Simulation summary

When rhombohedral Fe1 Ga1 O6 Sb2 (R3) is calculated with MACE-MPA-0 (machine-learned potential) (remark: not the ground state), the unit cell volume (hexagonal axes, 30 atoms) is 405.4 Å³ and the volume per atom is 13.51 Å³. When Mo3Co3Ru2 (Pmm2) is calculated with SevenNet-l3i5 (machine-learned potential), the conventional cell volume is 109.7 Å³ and the number of formula units Z is 1. When orthorhombic CoCrO₄ (cobalt chromate) (Pnma) is calculated with SevenNet-0 (machine-learned potential), the unit-cell volume (Z = 4) is 314.0 Å³. When AgCu2SbTe4 (I-42m) is calculated with r²SCAN+SOC, the cell volume V (Z = 2) is 473.9 Å³. We ran r²SCANh on NiAs-type barium oxide and found that its unit cell volume is 81.68 Å³ and its number of formula units Z is 2. When tri-α-PbO2-type zinc tantalate is calculated with r2SCAN, the cell volume V (Z = 4) is 407.5 Å³. When W3Mo3Pt2 (P-4m2) is calculated with LDA, the cell volume V is 120.1 Å³ and the number of atoms in the cell is 8. We ran r2SCAN on CsNa2VO4 (I-42m) and found that its volume of the unit cell (16 atoms) is 267.5 Å³. We ran r²SCAN+rVV10 on cubic Ba1 Hf4 O12 Pd3 (Im-3) and found that its volume of the unit cell (Z = 2) is 488.4 Å³. When tetragonal Mg4 Se5 Zn1 (I4/m) is calculated with PBEsol+U, the volume of the conventional unit cell is 397.5 Å³ and the number of formula units Z is 2. We ran LDA on hexagonal Rb1 Sc1 Te2 (P6₃/mmc) and found that its cell volume V is 251.2 Å³, its number of formula units Z is 2 and its volume per atom is 31.40 Å³. We ran r2SCAN on rhombohedral Al1 Co3 Sc2 (R-3m) and found that its conventional cell volume (hexagonal axes, 18 atoms) is 251.2 Å³. When monoclinic Nb5 P7 Ta2 (C2/m) is calculated with PBE, the unit-cell volume (28 atoms) is 460.3 Å³. When Cd2Hg3Zn3S8 (P3m1) is calculated with PET-MAD-S 1.6 (machine-learned potential), the cell volume is 373.8 Å³ and the number of atoms in the cell is 16. When tetragonal In1 Sb1 Zr1 (P4/nmm) is calculated with r²SCAN+rVV10, the unit cell volume (Z = 2) is 146.5 Å³. When hexagonal Cu1 Hf1 Sn1 (P6₃mc) is calculated with HSE06, the volume of the conventional unit cell is 110.8 Å³ and the number of formula units Z is 2. We ran r2SCAN on L12 NaPb₃ and found that its volume of the conventional unit cell is 117.0 Å³, its number of formula units Z is 1 and its volume per atom is 29.25 Å³. We ran SevenNet-0 (machine-learned potential) on orthorhombic Co2 Fe1 Mn1 Ni4 (Pmm2) and found that its cell volume V (Z = 1) is 89.56 Å³ and its volume per atom is 11.20 Å³. When hexagonal Cd1 N1 Zr2 (P6₃/mmc) is calculated with r2SCAN, the conventional cell volume is 140.4 Å³, the number of formula units Z is 2 and the volume per atom is 17.55 Å³. We ran SOGGA on tetragonal Cd1 Mg3 S4 (I-42m) and found that its cell volume (16 atoms) is 366.3 Å³. When C15 TaV₂ is calculated with r²SCAN+SOC, the volume of the unit cell is 357.0 Å³, the number of atoms in the cell is 24 and the volume per atom is 14.88 Å³. We ran PET-OMAD-S (machine-learned potential) on hexagonal Ge1 Si1 (P6₃mc) and found that its conventional cell volume is 170.1 Å³ and its number of formula units Z is 4. We ran HSE06 on orthorhombic Au1 In1 Ni1 Pd1 (Pmmm) and found that its volume of the conventional unit cell is 62.31 Å³, its number of atoms in the cell is 4 and its volume per atom is 15.58 Å³. We ran r2SCAN on orthorhombic Hf2 K1 La1 O6 (Pmm2) and found that its cell volume V (Z = 1) is 137.4 Å³. When tetragonal Mg1 Zn1 Zr1 (P4/nmm) is calculated with LDA, the conventional cell volume (Z = 2) is 110.7 Å³. We ran r²SCAN+U on Li3Cr2(CO3)2(PO4)2 (P1) and found that its conventional cell volume is 254.6 Å³, its number of atoms in the cell is 23 and its volume per atom is 11.07 Å³. When rhombohedral Co15 V2 Zr2 (R-3m) is calculated with r2SCAN, the unit cell volume (hexagonal axes, Z = 3) is 694.8 Å³ and the volume per atom is 12.19 Å³. When cubic Ba1 Ca1 O6 Ra1 W1 (F-43m) is calculated with PET-MAD-S 1.6 (machine-learned potential), the volume of the conventional unit cell is 607.9 Å³ and the number of formula units Z is 4. We ran r2SCAN on Cr3Si-type trimolybdenum silicide and found that its volume of the conventional unit cell (8 atoms) is 116.6 Å³. We ran PBE+U on tetragonal Eu2 Ga10 Os2 Pt1 (P4/mbm) and found that its conventional cell volume is 540.3 Å³ and its number of atoms in the cell is 30. When W2VSi2Ge (Cmmm) is calculated with optPBE-vdW, the unit cell volume is 177.2 Å³, the number of formula units Z is 2 and the volume per atom is 14.77 Å³. When hexagonal Ge1 V1 W1 (P-62m) is calculated with PBEsol, the unit-cell volume (9 atoms) is 130.5 Å³.